r²SCAN gives CoGaGe2 [Cmcm] (remark: metallic, and in good metals electrons carry most of the heat) a bulk modulus divided by modulus of rigidity of 2.11, a longitudinal speed of sound of 5.01 km/s, a speed of sound (transverse waves) of 2.70 km/s, a Debye sound velocity vD of 3.01 km/s, a θD of 365 K and an amorphous limit of the lattice thermal conductivity of 0.96 W m⁻¹ K⁻¹. r²SCAN predicts that tetragonal Mg2AgGa2 [P4/mbm, tetragonal] has a visible transmittance T_vis at a film thickness of 10 nm of 15 %, a spectral width of the hyperbolic regime of 0.00 eV and a mean interband ε″ (800–2500 nm) of 27. HSE06 + spin-orbit coupling gives p-type transport in portlandite (calcium dihydroxide) a maximum S²σ/τ at room temperature of 19 ×10¹⁰ W/(m K² s), a maximum S²σ/τ at 600 K of 49 ×10¹⁰ W/(m K² s) and a maximum S²σ/τ at 900 K of 69 ×10¹⁰ W/(m K² s). r2SCAN+U gives KPbPuCl6 [P42nm] an average Bader volume of K of 21.2 Å^3, an average Bader volume of Pb of 25.0 Å^3, an average Bader volume of Pu of 20.9 Å^3 and an average Bader volume of Cl of 36.6 Å^3. r²SCAN gives monoclinic Li2YReN4 [C2, monoclinic] a volume of 14 Å³ per atom. r2SCAN+rVV10 gives orthorhombic Ba(OH)2·3H2O [Pnma, orthorhombic] an rms atomic displacement of barium per Cartesian direction at 298 K of 0.110 Å, an rms atomic displacement of oxygen per Cartesian direction at 298 K of 0.136 Å and an rms atomic displacement of hydrogen per Cartesian direction at 298 K of 0.171 Å. DD-RSH-CAM gives Br vacancy in Ba2(BO3)Br [P-3m1] (remark: further charges may be stable) a donor level (+/0) above Ev of 4.71 eV, a donor ionization energy (+/0) of 2.17 eV, an acceptor ionization energy (0/−) of 5.86 eV and an acceptor level (0/−) below Ec of 1.02 eV. r²SCAN gives monoclinic Ba2Pd6AuP [C2/m, monoclinic] an unscreened free-carrier plasma energy ħω_p of 2.31 eV, a smallest principal Drude plasma energy ħω_p of 1.59 eV, a percentage of solar radiation absorbed by an opaque slab of 50 %, a visible transmittance T_vis at a film thickness of 10 nm of 27 %, a spectral width of the hyperbolic regime of 0.00 eV and a mean interband ε″ (800–2500 nm) of 21. r²SCAN gives rhombohedral LaYS2 [R-3m, rhombohedral] a Fermi-level density of states of 0.48 per eV per atom. r2SCAN+SOC predicts that a neutral La antisite on the Ga site in tetragonal La2Ga2Sn [P4/mbm, tetragonal] (30-atom host supercell, chemical potentials taken from the elemental phases) (remark: doubtful: it includes the strain energy of another functional's geometry) has a formation energy of 2.2 eV. r2SCAN+rVV10 gives hexagonal cadmium monosulfide [P6_3mc, hexagonal] a theoretical band gap of 1.5 eV. In the lab, CdS (cubic, F-43m) shows a band gap of 2.5 eV (direct). r²SCAN gives tetragonal CoNiZn2 [P4/mmm, tetragonal] a Fermi-level density of states of 0.38 per eV per atom.